Calculated properties

ScFeCo2C in P4/mmm, tetragonal
functional: r2SCAN
per-atom electron population of the occupied C(2p) states: 3.6
barycentre of the filled part of the C 2p band referenced to the Fermi energy: -5.40 eV

BaCa2MnSe4 in Cmcm
functional: r2SCAN+rVV10
per-atom electron population of the occupied Ba(5p) states: 6.0
occupied Ba 5p band center relative to the valence band maximum: -12.65 eV
per-atom electron population of the occupied Mn(3d) states: 5.4
occupied Mn 3d band center relative to the valence band maximum: -2.57 eV
per-atom electron population of the occupied Se(4p) states: 5.3
occupied Se 4p band center relative to the valence band maximum: -1.82 eV

Ca4ScTe5 in I4/mmm, tetragonal
functional: r2SCAN+rVV10
per-atom electron population of the occupied Sc(3d) states: 1.8
barycentre of the filled part of the Sc 3d band referenced to the Fermi energy: -2.54 eV
per-atom electron population of the occupied Te(5s) states: 1.8
barycentre of the filled part of the Te 5s band referenced to the Fermi energy: -12.21 eV
per-atom electron population of the occupied Te(5p) states: 5.3
barycentre of the filled part of the Te 5p band referenced to the Fermi energy: -3.78 eV

CaFeN3 in Pmma, orthorhombic
functional: r2SCAN
per-atom electron population of the occupied Fe(3d) states: 6.4
barycentre of the filled part of the Fe 3d band referenced to the Fermi energy: -3.05 eV
per-atom electron population of the occupied N(2p) states: 3.7
barycentre of the filled part of the N 2p band referenced to the Fermi energy: -5.61 eV

C11H17NO in C2
functional: r2SCAN+rVV10
per-atom electron population of the occupied N(2p) states: 3.3
occupied N 2p band center relative to the valence band maximum: -3.84 eV

C8H6N2O3S in P212121, orthorhombic
functional: r2SCAN+rVV10
per-atom electron population of the occupied C(2p) states: 2.8
occupied C 2p band center relative to the valence band maximum: -4.75 eV
per-atom electron population of the occupied H(1s) states: 0.7
occupied H 1s band center relative to the valence band maximum: -5.60 eV
per-atom electron population of the occupied O(2p) states: 4.5
occupied O 2p band center relative to the valence band maximum: -3.23 eV

Ca3SiO5 in Cm
functional: r2SCAN
per-atom electron population of the occupied Si(3p) states: 0.9
occupied Si 3p band center relative to the valence band maximum: -3.98 eV
per-atom electron population of the occupied O(2p) states: 5.3
occupied O 2p band center relative to the valence band maximum: -2.08 eV

Sr2Co2GaC in Immm
functional: r2SCAN
per-atom electron population of the occupied C(2p) states: 3.7
barycentre of the filled part of the C 2p band referenced to the Fermi energy: -2.96 eV